Simulation summary

r²SCAN gives TaTiB in Cmcm, No. 63 an occupation n_3d per Ti atom of 2.8, a band center ε_3d − E_F of occupied Ti states of -1.79 eV, an occupation n_5d per Ta atom of 4.0, a band center ε_5d − E_F of occupied Ta states of -1.81 eV, an occupation n_2p per B atom of 2.6 and a band center ε_2p − E_F of occupied B states of -3.51 eV.

r²SCAN gives Ag3Y2La3 in Immm, No. 71 an occupation n_4d per Ag atom of 9.7 and a band center ε_4d − E_F of occupied Ag states of -5.08 eV.

r²SCAN+rVV10 predicts that ZnBa2TeSe5 in Cmc21, No. 36 has an occupation n_5p per Ba atom of 6.0, a VBM-referenced center of mass of the occupied Ba 5p partial DOS of -12.38 eV, an occupation n_3d per Zn atom of 10, a VBM-referenced center of mass of the occupied Zn 3d partial DOS of -6.19 eV, an occupation n_5s per Te atom of 2.0 and a VBM-referenced center of mass of the occupied Te 5s partial DOS of -11.48 eV.

r²SCAN predicts that Al2ZnCu4Sc in R-3m, No. 166 has an occupation n_3d per Sc atom of 2.0, a band center ε_3d − E_F of occupied Sc states of -2.03 eV, an occupation n_3d per Cu atom of 9.7, a band center ε_3d − E_F of occupied Cu states of -3.63 eV, an occupation n_3d per Zn atom of 10 and a band center ε_3d − E_F of occupied Zn states of -7.84 eV.